AM05 predicts that a neutral Rh vacancy in SrRh2SiGe in I4mm (25-atom cell, from the pure elements) (remark: doubtful: it includes the strain energy of another functional's geometry) has a formation energy E_f of 2.47 eV. GGA-PBEsol predicts that a neutral Mg antisite on the Ba site in rhombohedral Ba₂Mg₃Al in R3̄m, #166 (24-atom supercell, referenced to the pure elements) has a formation energy E_f of 0.73 eV.